Calculated properties

- Zr6FeZn2 (P-62m): r2SCAN optical dielectric constant (real part, 633 nm) 0.11, Im(ε) at 633 nm 21
- YRuP (Pnma): r2SCAN optical dielectric constant (real part, 633 nm) 5.3, Im(ε) at 633 nm 14
- GdNi2P2 (I4/mmm): r2SCAN optical dielectric constant (real part, 633 nm) 3.0, Im(ε) at 633 nm 16
- Pt2NiAl (Cmmm): r2SCAN optical dielectric constant (real part, 633 nm) -3.1, Im(ε) at 633 nm 23
- Y8PtIn2 (C2/m): r2SCAN optical dielectric constant (real part, 633 nm) -4.4, Im(ε) at 633 nm 17
- NbNi2Se3 (P2_1/m): r2SCAN+rVV10 optical dielectric constant (real part, 633 nm) 9.9, Im(ε) at 633 nm 12
- Mg4Zr (I4/mmm): r2SCAN optical dielectric constant (real part, 633 nm) -6.9, Im(ε) at 633 nm 31
- Zr6NbIn5 (Cmmm): r2SCAN optical dielectric constant (real part, 633 nm) 3.6, Im(ε) at 633 nm 22